Simulation summary

With HSE06 hybrid DFT, we obtain for CdCl2Cs2I2 [I4/mmm] a theoretical band gap of 3.4 eV.
With r²SCANh, we obtain for Bi8O28Ti5Zr3 [P1] a theoretical band gap of 3.8 eV.
With HSE06+D3(BJ), we obtain for CaCdAsCl [R-3m] (on the lattice of CaZnAsCl) a theoretical band gap of 2.2 eV.
With r2SCAN meta-GGA, we obtain for Ir6La12Sn [Im-3] a theoretical band gap of 0.0 eV.